SrPtCuSb2 (P4/nmm, tetragonal) by r2SCAN -> E_hull 36 meV/atom, cohesive energy of the solid 3.99 eV atom⁻¹, density of states at the Fermi energy 0.28 per eV per atom, bare Sommerfeld coefficient 3.25 mJ/(mol K²), ρ 8.50 g/cm^3, formation energy E_f calculated with spin–orbit coupling (SOC) -0.687 eV atom⁻¹
TaB2 (I41/amd, tetragonal) by r2SCAN -> E_hull 75 meV/atom, cohesive energy of the solid 7.45 eV atom⁻¹, density of states at the Fermi energy 0.30 per eV per atom, bare Sommerfeld coefficient 2.16 mJ/(mol K²), ρ 12.32 g/cm^3, formation energy E_f calculated with spin–orbit coupling (SOC) -0.663 eV atom⁻¹ [measured: TaB2 (P6/mmm): cohesive energy 502.9 kcal/mol (derived from the formation enthalpy), density 12.38 g/cm³, formation enthalpy -50.2 kcal/mol]
NiIr7 (Fm-3m, cubic) by PBEsol+DMFT -> Sommerfeld parameter γ 41.800 mJ/(mol K²)
La3Mg2Cu4 (C2/m, monoclinic) by r2SCAN -> E_hull 59 meV/atom, cohesive energy of the solid 3.54 eV atom⁻¹, density of states at the Fermi energy 0.65 per eV per atom, bare Sommerfeld coefficient 13.86 mJ/(mol K²), ρ 5.83 g/cm^3
Zr3CoSi3 (C2/m) by PBEsol+DMFT -> Sommerfeld parameter γ 13.895 mJ/(mol K²)
HfZr2Si2 (P4/mbm) by r2SCAN -> E_hull 0.0 meV/atom, cohesive energy of the solid 6.33 eV atom⁻¹, density of states at the Fermi energy 0.72 per eV per atom, bare Sommerfeld coefficient 8.50 mJ/(mol K²), ρ 7.50 g/cm^3, formation energy E_f calculated with spin–orbit coupling (SOC) -0.911 eV atom⁻¹
Ag2Au6Sb (Cmmm, orthorhombic) by r2SCAN -> E_hull 107 meV/atom, cohesive energy of the solid 3.16 eV atom⁻¹, density of states at the Fermi energy 0.30 per eV per atom, bare Sommerfeld coefficient 6.30 mJ/(mol K²), ρ 14.89 g/cm^3, formation energy E_f calculated with spin–orbit coupling (SOC) 0.054 eV atom⁻¹
Ba3Pd3Al (Cmcm, orthorhombic) by r2SCAN -> E_hull 52 meV/atom, cohesive energy of the solid 3.72 eV atom⁻¹, density of states at the Fermi energy 0.61 per eV per atom, bare Sommerfeld coefficient 10.08 mJ/(mol K²), ρ 6.35 g/cm^3
TaTe3 (P21/m) by r2SCAN+rVV10 -> E_hull 58 meV/atom, cohesive energy of the solid 4.25 eV atom⁻¹, density of states at the Fermi energy 0.26 per eV per atom, bare Sommerfeld coefficient 2.48 mJ/(mol K²), ρ 8.28 g/cm^3, formation energy E_f calculated with spin–orbit coupling (SOC) -0.285 eV atom⁻¹
TmCuSi (P63/mmc, hexagonal) by r2SCAN -> E_hull 0.0 meV/atom, density of states at the Fermi energy 0.35 per eV per atom, bare Sommerfeld coefficient 2.46 mJ/(mol K²), ρ 8.14 g/cm^3
Rh5Co (P4/mmm, tetragonal) by PBEsol+DMFT -> Sommerfeld parameter γ 36.558 mJ/(mol K²)
C54 TiSi2 (Fddd) by PBEsol+DMFT at 600 K with a fixed double counting -> DMFT magnetic-ion character of the band-edge states (lesser of the two edge values, 0 if there is no gap or a broad band defines it) 0.00 %, electronic heat capacity coefficient by DMFT 2.94 mJ/(mol K²) [measured: Sommerfeld coefficient 3.36 mJ/(mol K²) (face-centred orthorhombic, single crystal, low-temperature heat capacity)]